DFT results

## TiNb2WO8 (space group C2/m)
optB86b-vdW results
net magnetic moment μ: 0.0 μ_B/atom

## MnFe4Ni3 (space group Pmm2)
HSEsol results
remark: doubtful: the cell isn't fully relaxed
net magnetic moment μ: 2.4 μ_B/atom

## YIn3Np2Te6 (space group C2/m)
r²SCAN+rVV10 results
net magnetic moment μ: 0.0 μ_B/atom

## BaAg3AuCd (space group P-6m2)
r2SCAN meta-GGA results
net magnetic moment μ: 0.0 μ_B/atom

## FeSbO4 (space group I41md), +2.4% biaxial strain in the (001) plane
r2SCAN meta-GGA results
net magnetic moment μ: 0.0 μ_B/atom

## MnNiCu5 (space group Cm)
DFT (PBEsol) results
remark: not the ground state
net magnetic moment μ: 0.5 μ_B/atom

## Ti6RhPd (space group Cmmm)
r2SCAN meta-GGA results
net magnetic moment μ: 0.0 μ_B/atom

## Sr3Rh2 (space group Cmmm)
r2SCAN meta-GGA results
net magnetic moment μ: 0.1 μ_B/atom